Simulation summary

Calculations on La$_{2}$Si$_{2}$O$_{7}$ (lanthanum pyrosilicate) [Pnma] with r²SCAN yield a conventional cell volume of 645.9 Å³ and a number of formula units Z of 4. With rSCAN, we obtain for Cu$_{2}$Pt$_{3}$ [P$\bar{3}$m1] a conventional cell volume of 74.54 Å³ and a number of atoms in the cell of 5. Calculations on SnCuO$_{2}$ [P4mm] with PBE+D3(BJ) yield a conventional cell volume (4 atoms) of 61.19 Å³. With GGA-PBEsol, we obtain for Ag$_{2}$ReF$_{6}$ [P$\bar{3}$m1] a conventional cell volume of 117.1 Å³ and a number of formula units Z of 1. With r2SCAN+SOC, we obtain for V$_{6}$CuTeSe [P$\bar{6}$] a conventional cell volume (Z = 1) of 131.5 Å³. Calculations on Nb$_{2}$WTiC$_{4}$ [Cm] with HISS+SOC yield a conventional cell volume of 173.5 Å³ and a number of formula units Z of 2. Calculations on KBiV$_{2}$O$_{6}$ [I4mm] with r2SCAN+U yield a conventional cell volume of 269.4 Å³ and a number of atoms in the cell of 20. With HSE06+D3, we obtain for SrMgI$_{4}$ [P2/m] a conventional cell volume of 224.3 Å³ and a number of atoms in the cell of 6. With r2SCANh, we obtain for LaTiTaO$_{6}$ [P312] a conventional cell volume (Z = 1) of 121.1 Å³. Calculations on K4ZnSb2 [R-3m] with SCAN yield a conventional cell volume (hexagonal axes, 21 atoms) of 888.5 Å³. With PBE+U, we obtain for Lu$_{2}$Mn$_{2}$Ga$_{2}$O$_{9}$ [Pbam] a conventional cell volume of 390.0 Å³, a number of atoms in the cell of 30 and a volume per atom of 13.00 Å³. Calculations on SrTiO$_{3}$ (strontium titanium trioxide) [P2$_{1}$/m] with GGA-PBEsol yield a conventional cell volume (10 atoms) of 161.2 Å³ and a volume per atom of 16.12 Å³. With GGA-PBEsol, we obtain for Li$_{2}$SnF$_{6}$ (lithium hexafluorostannate) [P$\bar{3}$1m] a conventional cell volume (9 atoms) of 97.01 Å³ and a volume per atom of 10.78 Å³. Calculations on H4NF [P-43m] with LDA yield a conventional cell volume of 31.55 Å³ and a number of atoms in the cell of 6. With LDA, we obtain for In3Te4 [R-3m] a conventional cell volume (hexagonal axes, Z = 3) of 621.0 Å³ and a volume per atom of 29.57 Å³. Calculations on YLuW$_{2}$N$_{6}$ [C2/c] with GGA-PBEsol yield a conventional cell volume of 594.1 Å³, a number of atoms in the cell of 40 and a volume per atom of 14.85 Å³. With r²SCAN, we obtain for keatite (silicon(IV) oxide) [P4$_{3}$2$_{1}$2] a conventional cell volume of 489.6 Å³, a number of formula units Z of 12 and a volume per atom of 13.60 Å³. Calculations on Pr$_{2}$O$_{2}$Se (praseodymium oxyselenide) [P$\bar{3}$m1] with r2SCAN+rVV10 yield a conventional cell volume (5 atoms) of 99.65 Å³. Calculations on WHfMo2S8 [No. 187] with rev-vdW-DF2 yield a conventional cell volume of 225.2 Å³ and a number of atoms in the cell of 12. With GGA-PBEsol, we obtain for NaCuI$_{2}$ [R$\bar{3}$m] a conventional cell volume (hexagonal axes, 12 atoms) of 323.6 Å³. With r2SCAN+rVV10, we obtain for Au$_{2}$Cu$_{2}$SnBi [I4mm] a conventional cell volume of 226.2 Å³, a number of atoms in the cell of 12 and a volume per atom of 18.85 Å³. Calculations on V$_{3}$NiSb$_{5}$ [C2/m] with r2SCAN+rVV10 yield a conventional cell volume (Z = 4) of 728.6 Å³. Calculations on CeIr$_{2}$P$_{2}$ [P4/nmm] with MACE-MPA-0 (machine-learned potential) yield a conventional cell volume (10 atoms) of 167.1 Å³. With r²SCAN, we obtain for In$_{2}$GaAlN$_{2}$P$_{2}$ [Amm2] a conventional cell volume of 279.9 Å³ and a number of atoms in the cell of 16. Calculations on Sn2Si2CGe3 [Amm2] with GGA-PBE yield a conventional cell volume (16 atoms) of 357.1 Å³. Calculations on V6IrAl [Pm-3] with r²SCAN yield a conventional cell volume (8 atoms) of 107.8 Å³. Calculations on Nb$_{9}$Se$_{16}$ [P$\bar{3}$m1] with vdW-DF-cx yield a conventional cell volume of 518.2 Å³ and a number of formula units Z of 1. Calculations on Ag2SnS2Se [Cmc21] with GGA-PBEsol yield a conventional cell volume of 591.7 Å³, a number of formula units Z of 4 and a volume per atom of 24.65 Å³. Calculations on MgGeSi$_{2}$As$_{4}$ [I$\bar{4}$] with PET-OMat-S (machine-learned potential) yield a conventional cell volume of 387.8 Å³ and a number of atoms in the cell of 16. With r2SCAN+rVV10, we obtain for P$_{4}$O$_{7}$ (tetraphosphorus heptaoxide) [P2$_{1}$/c] a conventional cell volume of 606.8 Å³ and a number of atoms in the cell of 44. Calculations on Zn$_{2}$PbO$_{4}$ [Cmmm] with HSE yield a conventional cell volume (Z = 2) of 176.2 Å³. With r²SCAN, we obtain for NiAl$_{2}$ZrN$_{4}$ [C2/m] a conventional cell volume of 684.2 Å³ and a number of atoms in the cell of 64.